Compound & Symmetry & Theory & Remark & Result \\
\hline
Gd$_3$ONS$_2$ & C2/m, #12 & r2SCAN & - & antiferromagnetic-to-paramagnetic transition temperature 12 K; mean-field transition temperature T$_{MF}$ 17 K; T$_{CW}$ -28 K; spin wave (SW) bandwidth W$_{SW}$ 1.6 meV; largest spin-wave velocity 0.71 km/s; minimum spin-wave velocity 0.39 km/s \\
YZrCu$_4$ & P4/mmm, #123 & r2SCAN & - & log-log slope of magnetic moment versus volume 0.24; bulk modulus 109 GPa \\
Sr$_3$Al$_2$SnGe & Imm2, #44 & r2SCAN & metallic, and in good metals electrons carry most of the heat & bulk modulus divided by modulus of rigidity 1.37; longitudinal speed of sound 4.52 km/s; v$_t$ 2.75 km/s; v$_m$ 3.04 km/s; Debye temperature T$_D$ 291 K; theoretical minimum κ$_L$ 0.58 W m⁻¹ K⁻¹ \\
orthorhombic Cu$_2$GeSe$_3$ & Imm2, #44 & r2SCAN & - & electric field gradient V$_{zz}$ at Cu 1.43 ×10²¹ V/m²; (V$_{xx}$ − V$_{yy}$)/V$_{zz}$ at the Cu site 0.00; magnitude of e²qQ/h at the Cu site 7.63 MHz; highest Cu NQR frequency 3.82 MHz; electric field gradient V$_{zz}$ at Ge -6.41 ×10²¹ V/m²; (V$_{xx}$ − V$_{yy}$)/V$_{zz}$ at the Ge site 0.70 \\
Rh$_2$AuSn$_2$ & P4/mbm, #127 & r2SCAN & - & density of states at the Fermi level 0.49 per eV per atom \\
Ag2AuGe & C2/c & r2SCAN & - & volume 18 Å³ per atom \\
RbCuAuBr$_6$ & P1, #1 & r2SCAN+rVV10 & - & computed smallest valence-to-conduction band separation at the same k-point 0.96 eV; computed band gap with SOC 0.76 eV \\
TaB$_2$(0001)/Li$_2$CeP$_2$(0001) interface & - & r2SCAN+rVV10 with HSE06 band edges & this method failed a lab check: a barrier's change between two metals on one substrate & n-type Schottky barrier height 0.32 eV; p-type Schottky barrier height 1.12 eV \\